compound	symmetry	functional	result
orthorhombic Be2 O3 Zn1	Imm2	r2SCANh	cell volume V (Z = 2) 97.92 Å³
α-germanium telluride	R3m	SevenNet-0 (machine-learned potential)	cell volume V (hexagonal axes, 6 atoms) 170.6 Å³
Ti2CuB2	Cmmm	DFT-r2SCAN	cell volume V (Z = 2) 107.6 Å³; volume per atom 10.76 Å³
monoclinic Cu1 Nb6 Ni2 Pt3	C2/m	DFT-HSE06	cell volume V 363.4 Å³; number of atoms in the cell 24
antifluorite diberyllium boride	-	BEEF-vdW	cell volume V 95.28 Å³; number of atoms in the cell 12; volume per atom 7.940 Å³
orthorhombic Ag1 Au3 Pt2	Amm2	DFT-r2SCAN	cell volume V 200.0 Å³; number of formula units Z 2
orthorhombic Al1 As1 Ga1 In2 P3	Pmm2	DFT (LDA)	cell volume V (8 atoms) 182.5 Å³; volume per atom 22.81 Å³
tetragonal Hf2 Ru1	P4/mmm	DFT-r2SCAN	cell volume V (Z = 2) 110.9 Å³
orthorhombic Al6 Nb3 Pt6 Ti1	Pmm2	DFT-PBEsol	cell volume V (16 atoms) 245.8 Å³
monoclinic Ge1 I4 Pb1	C2/m	r2SCAN+rVV10	cell volume V (Z = 2) 468.8 Å³; volume per atom 39.07 Å³
tetragonal B1 La1 Pt1 Rh2	P4/mmm	DFT-PBEsol	cell volume V (5 atoms) 77.46 Å³
orthorhombic hafnium titanate	Pmmm	DFT-PBE	cell volume V 140.9 Å³; number of atoms in the cell 12
orthorhombic As2 Ba9 Se6	Cmcm	DFT-r2SCAN	cell volume V (68 atoms) 2604 Å³; volume per atom 38.29 Å³
cubic Al1 Au2 Li1	Fm-3m	DFT (LDA)	cell volume V 231.9 Å³; number of formula units Z 4
monoclinic Ca1 Li1 Pt1 Sr1	Cm	DFT-r2SCAN	cell volume V (Z = 6) 725.4 Å³; volume per atom 30.22 Å³
Zr3Be2C3	R3m	DFT-r2SCAN	cell volume V (hexagonal axes) 266.4 Å³; number of atoms in the cell 24; volume per atom 11.10 Å³
tetragonal Cr1 Mo1 Ni8	P4/m	MS-B86bl	cell volume V 108.9 Å³; number of atoms in the cell 10
Nb2MoWO10	P-4m2	DFT-r2SCAN	cell volume V 197.3 Å³; number of formula units Z 1
trigonal Br2 Cl1 Tl3	P-3m1	PET-OMat-S (machine-learned potential)	cell volume V 224.3 Å³; number of formula units Z 1; volume per atom 37.39 Å³
orthorhombic Mg10 Pd2 Sr1	Fmmm	DFT-r2SCAN	cell volume V (52 atoms) 1163 Å³
IrO2	P42/mnm	DFT-PBEsol	cell volume V 63.65 Å³; number of atoms in the cell 6
trigonal As2 Cr1 Zr1	P-3m1	optPBE-vdW	cell volume V 75.62 Å³; number of formula units Z 1
C14H16AuS6	P-1	r2SCAN+rVV10	cell volume V (37 atoms) 414.4 Å³
tetragonal Sn1 V1 Zr1	I4/mmm	HSEsol+SOC	cell volume V 226.1 Å³; number of atoms in the cell 12